{"formula": "Mg4ZnTe5", "sg": "#160", "xc": "vdW-DF2", "cell volume (hexagonal axes, 30 atoms) [Å³]": 1075}